formula	symmetry	system	theory	result
orthorhombic MgCdZnHgS₄	Pmm2, #25	constrained to the MgCdZnHgSe₄ lattice	GGA-PBEsol	polycrystalline shear modulus in the Voigt-Reuss-Hill approximation 21.23 GPa; Young's modulus E in the Hill approximation 52.17 GPa; VRH Poisson's ratio 0.229; polycrystalline longitudinal sound velocity 3.795 km s⁻¹; vt (polycrystal) 2.251 km s⁻¹
Lu₂Ti₂O₇ (100) with a BaGeF₆ (10-10) overlayer	-	-	r2SCAN+rVV10	W_sep 1.01 J/m2; shortest interfacial contact distance 2.37 Å; interface dipole 0.46 eV
Y2Cu2Sn	Immm	-	r²SCAN	ε″ (interband, 0.5 eV) 38; ε″ (interband, 0.75 eV) 35; ε″ (interband, 1 eV) 33; ε″ (interband, 1.25 eV) 29; ε″ (interband, 1.5 eV) 25; ε″ (interband, 2 eV) 14
Rb3RuOF5	I4mm	-	r2SCAN shifted to the HSE06 gap	long-wavelength refractive index 1.55; ion-clamped dielectric constant 2.41; n at 589 nm 1.57; long-wavelength refractive-index anisotropy 0.133; birefringence at 589 nm 0.150; Abbe value 44